First-principles data

Crystal; Symmetry; Method; Result
RbPHS3; #12; r2SCAN shifted to the HSE06 gap; "refractive index for 589 nm light polarised parallel to the b-axis 2.06; 589 nm refractive index along an indicatrix axis inclined at 7° to a 2.11; refractive index at 589 nm for light polarized nearly perpendicular to the ab plane 2.27"
(NH4)2Zn5(HPO3)6·4H2O; #2; r2SCAN+rVV10 shifted to the HSE06 gap; "589 nm refractive index along an indicatrix axis inclined at 31° to a 1.56; real part of the refractive index at 589 nm with the electric field 40° off the b axis 1.58; refractive index at 589 nm at 24° to the c axis 1.58"
Cs2ThBrCl5; #107; r2SCAN+rVV10 shifted to the HSE06 gap; "index of refraction at 589 nm for light polarized perpendicular to the c-axis 1.75; nc(589 nm) 1.76"
Rb2CdNp2Se6; #12; r2SCAN+rVV10 shifted to the HSE06 gap; "refractive index at 589 nm normal to the ab plane 2.27; refractive index along the a axis at 589 nm 2.75; refractive index for 589 nm light polarised parallel to the b-axis 2.76"